DFT results

At the DFT (r2SCAN) level, Cd1 Cu2 Ge1 Se1 Te3 in Cm shows a λ (r2SCAN, 0.05 holes/atom) of 0.151, an Allen–Dynes log-average phonon frequency (0.05 holes/atom, r2SCAN) of 8.9 meV, an anisotropic Tc at a doping of 0.05 holes per atom (r2SCAN) of 0.0 K and a superconducting critical temperature Tc at a hole concentration of 0.05 per atom in r2SCAN of 0.0 K.
At the G0W0 with the Wannier-Mott model (from r²SCAN) level, B1 Ca3 N3 in P4/mmm (remark: with the binding by the Wannier-Mott model) shows a calculated Eg^opt (G0W0+BSE) of 1.58 eV.
According to DFT (r2SCAN), CaNiN2 in P4/mmm has a volumetric mass density of 3.70 g/cm³, a signed distance to the hull of all other phases (positive above) of 221 meV atom⁻¹ and a crystal binding energy relative to isolated atoms of 4.43 eV/atom.
According to r²SCAN+U+rVV10 shifted to the HSE06 gap, Br6 Hf1 Ni1 in P-31c has a refractive index n (λ → ∞) of 2.06, an electronic dielectric constant of 4.23, an optical constant n at 589 nm of 2.13, a Δn (long-wavelength limit) of 0.055, an optical anisotropy Δn (589 nm) of 0.068 and an Abbe number (νd) of 18.
At the hybrid DFT (HSE06) level, Mg2La2Pd in I4/mmm shows a volume of 27.5 Å^3/atom.
At the DFT (r2SCAN) level, Ca1 O6 Pb1 Te1 in P312 shows a valence-band hole effective mass within the ab plane of 7.7 mₑ and a hole effective mass along the c axis of 4.7 mₑ.
According to PET-OMAD-S (machine-learned potential), Ca4Ir2PdPtZn2 in Cm has a volume of 20.1 Å^3/atom.
At the DFT (r2SCAN) level, TiNiSi-type MnCoSi shows a net magnetic moment μ of 1.32 Bohr magnetons per atom.